DFT results

formula & space group & functional & result \\
\hline
RhPd$_{2}$Au$_{3}$Be$_{4}$ & Amm2, No. 38 & r²SCAN & cell volume V 251.6 Å³; number of formula units Z 2 \\
ScAgTe$_{2}$ & R3m, No. 160 & BEEF-vdW & cell volume V (hexagonal axes, 12 atoms) 364.3 Å³; volume per atom 30.36 Å³ \\
PtNiCu$_{2}$ & C2/m, No. 12 & EAM (force field) & cell volume V 93.69 Å³; number of atoms in the cell 8 \\
PtCu$_{2}$Al & F$\bar{4}$3m, No. 216 & EAM (force field) & cell volume V (16 atoms) 205.2 Å³ \\